[DFT-r2SCAN] orthorhombic MnMgBaS₃ [No. 63]: average vibrational frequency of the barium atoms = 81 1/cm, average vibrational frequency of the magnesium atoms = 196 1/cm, average vibrational frequency of the manganese atoms = 182 1/cm, average vibrational frequency of the sulfur atoms = 215 1/cm
[DFT-r2SCAN] tetragonal Ta₃₁Sb₅Se₄ [No. 75] (remark: the magnetic order is undecided): magnetic moment per atom = 0.0 μB/atom